| formula | symmetry | experiment | functional | result |
|---|---|---|---|---|
| V2RhPd2 | I4/mmm | - | DFT-r2SCAN | bulk elastic modulus 194 GPa |
| Y12Si5S28 | P1 | Y6Si2.5S14 (alloy, Dy6Ge2.5S14 type, P63): density = 3.73 g/cm³ (X-ray density) | DFT-r2SCAN | energy above hull (E_hull) 14 meV atom⁻¹; cohesive energy Ec 5.30 eV atom⁻¹; density ρ 3.67 g/cm3 |
| monoclinic lead orthoarsenate (Pb₃(AsO₄)₂) | #14 | - | DFT-r2SCAN | m*h,b 1.2 mₑ; a-axis hole effective mass 2.7 mₑ |
| Bi3Sb2Te2 | C2/m | - | r2SCAN+rVV10 | ρλ along the worst axis 103 ×10⁻¹⁶ Ω m² |